* GaAl2N3 (Imm2): PET-OMAD-S (machine-learned potential) wavenumber of the lowest-lying optical phonon at the Brillouin zone centre (negative if imaginary) 205.7 cm^-1, isotropically averaged linear thermal expansion coefficient (TEC) at 300 K 3.437 ×10⁻⁶ K⁻¹, Grüneisen constant γ at 300 K 0.785, C_p(300 K) 97.74 J/(mol K), entropy at 298.15 K 76.20 J/(mol K)
* InReZr2 (No. 123): r2SCAN, quasi-harmonic to first order, at constant pressure, with the electrons' part, if any heat capacity at constant pressure at 300 K (r2SCAN) 97.6 J/(mol K)